Calculated properties

When the point defect Vac_H in C18H15CrNO3 [P-1, No. 2] (2i site at (0.18, 0.81, 0.85)) is calculated with r²SCAN+rVV10 with HSE06 band edges (remark: further charges may be stable), the unpaired electrons (charge 0) is 1 and the unpaired electrons (charge -1) is 0.00.

When As vacancy in GaAl3As4 [P-43m] (in the growth that favours it most) is calculated with r²SCAN with HSE06 band edges (remark: further charges may be stable), the formation energy with Fermi level at valence band top (charge -3) is 8.73 eV.

When Cl on O's site in Y2MoO3(SeO3)3 [P-1] (site 2i at 0.21 0.17 0.95) is calculated with r²SCAN with HSE06 band edges, the transition level above valence band (+1/0) is 2.54 eV and the transition level below conduction band (+1/0) is 1.64 eV.

When Na3S2Se [P-62m, No. 189] is calculated with r²SCAN+rVV10, the magnetic moment is 0.00 μB/atom.

When Cr2Mn3Ga [P4/mmm] is calculated with r2SCAN, the wavelength (dip in reflectance) is 510 nm and the reflectance (dip in reflectance) is 42 %.

When Nb in place of Ni at the interface of NiSi(010) on Si(001) (1.69×10¹⁴ per cm²) is calculated with HSE06 (remark: a lone dopant may differ; an idealized interface; the same calculation in r2SCAN failed its lab check), the energy relative to the main interface site (in place of Ni, in the second atomic layer of NiSi) is 0.00 eV and the energy relative to the main interface site (in place of Ni, in the interior of NiSi) is 1.08 eV.

We ran r2SCAN on Ge2Ni9V [P4/mmm, No. 123] and found that its width of hyperbolic range is 0.00 eV and its mean interband ε2 from 800 to 2500 nm is 62.

We ran G0W0+BSE on Ca3CdS4 [Pmmm, No. 47] and found that its median energy of the optical transitions is 6.213 eV.